Computed values

Crystal & Symmetry & Method & Remark & Result \\
\hline
magnesium silver phosphide MgAgP & F$\bar{4}$3m, cubic & r²SCAN & signs depend on the cell's orientation & piezoelectric stress constant (e$_{14}$) -0.21 C m⁻² \\
TlP$_{5}$ (thallium pentaphosphide) & Pmc2$_{1}$, orthorhombic & r²SCAN & signs depend on the cell's orientation & piezoelectric stress constant (e$_{15}$) -0.03 C m⁻²; piezoelectric stress constant (e$_{24}$) 0.16 C m⁻²; piezoelectric stress constant (e$_{31}$) 0.08 C m⁻²; piezoelectric stress constant (e$_{32}$) 0.10 C m⁻²; piezoelectric stress constant (e$_{33}$) -0.28 C m⁻² \\
cadmium antimonide CdSb$_{2}$ & I4$_{1}$22, tetragonal & r²SCAN+rVV10 and r²SCAN & signs depend on the cell's orientation & piezoelectric stress constant (e$_{14}$) -0.17 C m⁻² \\
YCuSnS3 & Ama2, No. 40 & r²SCAN & signs depend on the cell's orientation & piezoelectric stress constant (e$_{15}$) -0.47 C m⁻²; piezoelectric stress constant (e$_{24}$) -0.38 C m⁻²; piezoelectric stress constant (e$_{31}$) -0.41 C m⁻²; piezoelectric stress constant (e$_{32}$) -0.41 C m⁻²; piezoelectric stress constant (e$_{33}$) -1.08 C m⁻² \\